Calculations on tetragonal NaTa12Nb4W5TeSe (P4/nmm) with r²SCAN yield a bulk elastic modulus of 132 GPa.
Calculations on NaCo2PtGeO8 (C2/m) with r²SCAN yield a bulk elastic modulus of 66 GPa.
Calculations on Fr2K2Br3Cl (Pm) with PBEsol yield a bulk elastic modulus of 14 GPa.
With MACE-MPA-0 (machine-learned potential), we obtain for Cr2GaN (R-3m) a bulk elastic modulus of 131 GPa.
Calculations on orthorhombic CsScUSe5 (Cmcm) with r2SCAN+rVV10 yield a bulk elastic modulus of 34 GPa.
With r2SCAN+rVV10, we obtain for tetragonal CuAl5Te8 (P-42m) a bulk elastic modulus of 39 GPa.
Calculations on orthorhombic Mn2Al (Cmcm) with r²SCAN yield a bulk elastic modulus of 72 GPa.
Calculations on tetragonal AgCuCdSnTe4 (I-4) with MACE-MPA-0 (machine-learned potential) yield a bulk elastic modulus of 37 GPa.
Calculations on kesterite Ag2ZnGeSe4 with r²SCAN yield a bulk elastic modulus of 56 GPa.
With r²SCAN, we obtain for rhombohedral ZrTi3Se6 (R-3) a bulk elastic modulus of 57 GPa.
With r²SCAN, we obtain for cubic MgPt3ZnB (P213) a bulk elastic modulus of 195 GPa.
Calculations on CsInSb (C2/m) with r2SCAN+rVV10 yield a bulk elastic modulus of 23 GPa.
Calculations on BaNiIrO6 (P312) with r2SCAN+U yield a bulk elastic modulus of 105 GPa.
Calculations on TaRu2Al2Ge (I4/mmm) with PET-OMat-S (machine-learned potential) yield a bulk elastic modulus of 185 GPa.
Calculations on monoclinic Ag2MgAl2Se5 (P21) with r2SCAN+rVV10 yield a bulk elastic modulus of 44 GPa.
With r²SCAN, we obtain for KTbP4O12 (P21) a bulk elastic modulus of 56 GPa.